Computed values

We ran r2SCAN on W$_3$Ti [Fm$\bar{3}$m] (at 600 K) and found that its median free path (heat carriers) is 92 nm, its median speed (heat carriers) is 2.6 km/s and its median lifetime (heat carriers) is 35 ps. We ran r2SCAN on Ta$_2$Ca$_3$O$_8$ [I4$_1$/a] (at 300 K) and found that its median free path (heat carriers) is 18 nm, its median speed (heat carriers) is 3.0 km/s and its median lifetime (heat carriers) is 5.6 ps. We ran r²SCAN+U on FeCaBa$_2$O$_6$ [Fm$\bar{3}$m] (at 300 K) and found that its median free path (heat carriers) is 68 nm, its median speed (heat carriers) is 2.9 km/s and its median lifetime (heat carriers) is 24 ps. When LaI$_3$ [Cmcm] (at 300 K) is calculated with r²SCAN+rVV10, the median free path (heat carriers) is 12 nm, the median speed (heat carriers) is 1.3 km/s and the median lifetime (heat carriers) is 9.2 ps. We ran r²SCAN+U on AlCrF6 [R-3] (at 600 K) and found that its median free path (heat carriers) is 12 nm, its median speed (heat carriers) is 3.6 km/s and its median lifetime (heat carriers) is 2.7 ps. We ran r2SCAN on HfZr3O8 [P1] (at 300 K) and found that its median free path (heat carriers) is 44 nm, its median speed (heat carriers) is 3.4 km/s and its median lifetime (heat carriers) is 11 ps. We ran r2SCAN on Ge$_3$O$_4$ [P4$_2$/mbc] (at 600 K) and found that its median free path (heat carriers) is 35 nm, its median speed (heat carriers) is 2.9 km/s and its median lifetime (heat carriers) is 11 ps. When ZrS3 [P21/m] (at 300 K) is calculated with r²SCAN+rVV10, the median free path (heat carriers) is 67 nm, the median speed (heat carriers) is 2.9 km/s and the median lifetime (heat carriers) is 20 ps. We ran r2SCAN on Mg3Ta2O8 [C2/c] (at 600 K) and found that its median free path (heat carriers) is 20 nm, its median speed (heat carriers) is 2.5 km/s and its median lifetime (heat carriers) is 7.4 ps. When orthorhombic NbBiO$_4$ (at 600 K) is calculated with r2SCAN, the median free path (heat carriers) is 2.1 nm, the median speed (heat carriers) is 2.0 km/s and the median lifetime (heat carriers) is 1.4 ps. When RuFeP$_4$ [P2/m] (at 600 K) is calculated with r2SCAN, the median free path (heat carriers) is 25 nm, the median speed (heat carriers) is 4.1 km/s and the median lifetime (heat carriers) is 6.5 ps. We ran r2SCAN on CaMg5P4 [P-3m1] (at 300 K) and found that its median free path (heat carriers) is 15 nm, its median speed (heat carriers) is 3.9 km/s and its median lifetime (heat carriers) is 3.0 ps.